Computed values

Q: What does DFT (r2SCAN) give for the (130) surface of Zr3GaO (space group Cmcm) (remark: on (130), next to Ga and Zr)?
A: The energy of H2's fragments side by side in r2SCAN is -1.77 eV.